First-principles data

Q: What does PBEsol+DMFT give for 2H-niobium diselenide (remark: doubtful: a label or description may not fit the structure that was computed)?
A: The effective mass enhancement is 1.205.